DFT results

monoclinic Hg2InSe [C2/m] | r2SCAN+rVV10 | reflectance at a wavelength of 450 nm: 46 % | reflectance at a wavelength of 550 nm: 46 % | reflectance at a wavelength of 633 nm: 47 % | reflectance at a wavelength of 650 nm: 47 %
LaY7O12 [C2/c], interstitial La, in the growth that favours it most | r2SCAN with HSE06 band edges | formation energy E_f of the defect with charge +3 for a Fermi level at the top of the valence band: -8.04 eV | formation energy E_f of the defect with charge 0 for a Fermi level at the top of the valence band: 5.67 eV
tetragonal Tl2AgAsCl6 [I4/m] | r2SCAN+rVV10 | centroid of the occupied As 4s PDOS (E_VBM = 0): -10.03 eV | n(As 4p) per atom summed over filled states: 2.2 | n(Cl 3p) per atom summed over filled states: 5.4 | centroid of the occupied Cl 3p PDOS (E_VBM = 0): -3.19 eV
amorphous Si53B22Ca18Y7 oxynitride with 30% N | r2SCAN with HSE06's shift (remark: a learned potential made the glass) | calculated E_Tauc: 5.205 eV | RI at 633 nm: 1.746
In2Ga3Al3Sb8 [P1], neutral O interstitial, 32-atom cell | r2SCAN0+SOC | calculated max. energy gap near EF: 1.393 eV | calculated occupied-unoccupied gap: 1.393 eV
Na3Cr2NpSe6 [C2/m] | DFT-r2SCAN | absolute local spin moment on Cr including SOC: 3.11 μB | absolute local spin moment on Np including SOC: 3.42 μB | total spin moment (SOC included): 9.87 μB per formula unit
triclinic ordered KI0.25Cl1.75 [P1] | DFT-r2SCAN | Voigt–Reuss–Hill shear modulus: 5.01 GPa | isotropic Young's modulus in the Voigt–Reuss–Hill (VRH) scheme: 13.10 GPa | maximum zone-centre vibrational frequency of the computational cell: 358.6 cm^-1 | energy relative to the composition-weighted average of KCl2 and KI2 in their C2/m forms: 56.36 meV per atom | Poisson's ratio (Voigt–Reuss–Hill average): 0.308 | longitudinal wave velocity of the polycrystalline aggregate: 2.914 km/s
triclinic BaAu2GeSeS3 [P1] | r2SCAN and r2SCAN+rVV10 (remark: signs depend on the cell's orientation) | r31 Pockels coefficient: -6.50 pm/V | r21 Pockels coefficient: 5.57 pm/V | r53 Pockels coefficient: -2.53 pm/V | r62 Pockels coefficient: 1.82 pm/V | r12 Pockels coefficient: 0.76 pm/V | r33 Pockels coefficient: 0.74 pm/V
tetragonal TiVGe [I4/mmm] | r2SCAN+rVV10 | mean atomic volume: 15 Å³/atom
triclinic Na2BaUF8 [P1] | r2SCAN+U | shortest Na–F bond length: 2.22 angstrom | shortest U–F bond length: 2.25 angstrom | shortest Ba–F bond length: 2.59 angstrom
tetragonal YRuSi [P4/nmm] | PET-OMat-S (machine-learned potential) | frequency of the lowest Γ-point optical mode (negative values denote imaginary frequencies): 119.1 cm^-1
monoclinic Hf2NbN3 [C2/m] | DFT-r2SCAN | interband ε2 at 3 eV: 4.0 | interband ε2 at 5 eV: 3.2
orthorhombic SrAgIn [Imm2] | DFT-r2SCAN | spectral width of the hyperbolic regime: 0.00 eV | mean ε2 over 800–2500 nm (interband only, no Drude term): 27
Cs2HfClBr5 [I4mm] | DFT-PBEsol | bulk modulus K: 11 GPa
trigonal CsScVBr6 [P312] | r2SCAN+U+rVV10 | energy above hull (E_hull): 54 meV per atom | theoretical density: 3.61 g/cc
monoclinic CrFeSb4 [P2/m] | DFT-r2SCAN | electric field gradient Vzz at Cr: -2.34 ×10²¹ V/m² | chromium electric field gradient (EFG) asymmetry parameter: 0.15 | magnitude of the Cr quadrupole coupling constant: 8.47 MHz | highest Cr NQR frequency: 4.25 MHz | electric field gradient Vzz at Fe: -8.68 ×10²¹ V/m² | iron electric field gradient (EFG) asymmetry parameter: 0.60